With self-consistent phonons (a learned potential corrected by r²SCAN, on DFT's structure as the potential relaxed it when warm), we obtain for tetragonal Ag4AsSe4Cl in I-4 (temperature: 600) a SCPH lowest static phonon frequency of the superlattice at 600 K with an interatomic potential corrected to the r2SCAN level of 15 1/cm, a lowest cell-doubling ω_static (SCPH, 600 K, r2SCAN-corrected MLP) of 15 1/cm, a static frequency of the lowest Γ-point optical phonon at 600 K from SCPH with an r2SCAN-corrected potential of 23 1/cm, an anharmonicity score σ^A at 600 K from SCPH using an r2SCAN-corrected MLIP of 0.51, a SCPH phonon free energy at 600 K using a machine-learned potential corrected to r2SCAN of -228.5 meV/atom and a SCPH phonon entropy Sph(600 K) from an ML potential with an r²SCAN correction of 617 J/(mol K).